- Sr2ZnP2 (Cmc21): r2SCAN+rVV10 VB1–VB2 splitting 0.14 eV
- hexagonal YF3 (yttrium fluoride) (P63/m): r²SCAN VB1–VB2 splitting 0.07 eV
- rhombohedral Ba2CdTeO6 (R-3): r²SCAN VB1–VB2 splitting 0.00 eV
- NaLiSr2Br6 (R3): r2SCAN+rVV10 VB1–VB2 splitting 0.00 eV